Computed values

Q: What does DFT-r2SCAN give for Rb2Ti6O13 [C2/m]?
A: The F_vib(50 K) is 68 meV per atom, the F_vib(100 K) is 66 meV per atom, the F_vib(200 K) is 58 meV per atom, the F_vib(298 K) is 42 meV per atom, the F_vib(600 K) is -43 meV per atom and the F_vib(1000 K) is -210 meV per atom.

Q: What does r²SCAN+U give for LaNiB3O7 [Cmme]?
A: The F_vib(50 K) is 105 meV per atom, the F_vib(100 K) is 104 meV per atom, the F_vib(200 K) is 100 meV per atom, the F_vib(298 K) is 90 meV per atom, the F_vib(600 K) is 32 meV per atom and the F_vib(1000 K) is -94 meV per atom.